Computed values

Crystal, Symmetry, Functional, Cell volume V (Z = 1) [Å³]
BaTaNF4, P4, DFT-r2SCAN, 113.5